- CaAu (#63): PBEsol (remark: doubtful) b-axis length 7.954 Å